DFT results

Cs3NaU3Se8 (R-3m) was studied in r2SCAN+rVV10, where its total magnetic moment equals 6.0 μB/formula unit.

V2Ru2Pt3Au (Fmmm) was studied in PBEsol (remark: another spin order may be lower), where its total spin moment per formula unit equals 0.73 μB.